## intermetallic V$_3$Fe$_3$Al$_2$ (R3m)
r²SCAN results
V 3d orbital occupancy per atom: 3.9
occupied V 3d band center relative to the Fermi level: -2.12 eV
Fe 3d orbital occupancy per atom: 7.0
occupied Fe 3d band center relative to the Fermi level: -1.92 eV
Al 3p orbital occupancy per atom: 2.6
occupied Al 3p band center relative to the Fermi level: -3.34 eV

## KAtO$_3$ (R3m)
r2SCAN shifted to the HSE06 gap results
calculated absorption threshold measured from the band-gap energy: 0.02 eV
photon energy hν at the 10 per micron onset of direct absorption: 2.87 eV
coefficient of direct absorption for 589 nm light: 0.96 per μm
photovoltaic efficiency limit of a 0.5 μm film from direct optical transitions: 20.0 %

## BeO(10$\bar{1}$0) with a Na(100) overlayer
r2SCAN+rVV10 results
remark: this method failed a lab check: work of separation
W$_{sep}$: 0.522 J m-2

## SnS$_2$(0001)/PbCl$_2$(100) heterojunction
r2SCAN+rVV10 with HSE06 band edges results
E$_v$(film) - E$_v$(substrate): 1.05 eV
E$_c$(film) - E$_c$(substrate): -0.928 eV

## La$_4$BiAsSb$_2$ (P2/m)
GGA-PBEsol results
density of states N(E) averaged over approximately E$_F$ ± 0.2 eV: 0.140 states/eV per atom
isotropic shear modulus μ (Hill approximation): 32.29 GPa
E$_{Hill}$: 81.90 GPa
Poisson's ratio (Voigt–Reuss–Hill average): 0.268
v$_L$ (polycrystal): 3.851 km/s
aggregate shear-wave velocity V$_S$: 2.167 km/s

## Zr$_3$Pt$_4$As$_4$ (zirconium platinum arsenide) (I$\bar{4}$2m)
r²SCAN results
min. optical phonon freq. at Γ (imag. as negative): 82.66 1/cm
Tr(κ$_L$)/3 at room temperature: 4.987 W m⁻¹ K⁻¹
phonon thermal conductivity perpendicular to the c-axis at room temperature: 5.153 W m⁻¹ K⁻¹
c-axis phonon thermal conductivity κ$_{ph}$ at room temperature: 4.656 W m⁻¹ K⁻¹
isotopically pure lattice thermal conductivity κ$_{pure}$ at room temperature, averaged over x, y and z: 5.008 W m⁻¹ K⁻¹

## As$_2$Se$_3$ (C2/m), O substitutional on Se (O$_{Se}$), 4i site at (0.27, 0, 0.33), under the growth conditions most favorable for the defect
r2SCAN+rVV10 with HSE06 band edges results
E$_{form}$ at the VBM (q = +1): 1.69 eV
E$_{form}$ at the VBM (q = 0): 0.80 eV
E$_{form}$ at the VBM (q = -1): 1.89 eV
E$_{form}$ at the VBM (q = -2): 2.20 eV

## eta-AuSn$_4$ (Ccce), biaxial ε$_∥$ = +0.8%, (010) plane
r²SCAN results
remark: without LO-TO splitting
ω$_{max}$(Γ): 134 1/cm

## CrNbSe4S (P21/m), at 600 K
r2SCAN+rVV10 results
remark: metallic, and in good metals electrons carry most of the heat; the lattice part leaves out scattering by electrons, so may be too high
lattice contribution to the thermal conductivity parallel to a: 0.95 W m⁻¹ K⁻¹
lattice thermal conductivity κ$_l$ in the b direction: 5.8 W m⁻¹ K⁻¹
lattice thermal conductivity along the c axis: 1.8 W m⁻¹ K⁻¹

## MgGeP$_2$ (Pna2$_1$)
HSE results
magnetization M: 0.0 μB per atom

## ZrV$_3$C$_4$ (zirconium vanadium carbide) (Pm$\bar{3}$m)
HISS+SOC results
average volume per atom: 10 Å^3/atom

## Cu2Ag5Zn4 (C2/m)
r²SCAN results
average volume per atom: 15 Å^3/atom